Computed values

Crystal	Symmetry	Theory	Result
Cs3LiZnGaSb3	P-6	HSE06+D3	volume of the unit cell (9 atoms) 314.0 Å³
MgCu2SnTe4	I-42m	r²SCAN+rVV10	volume of the unit cell 472.4 Å³; number of atoms in the cell 16; volume per atom 29.53 Å³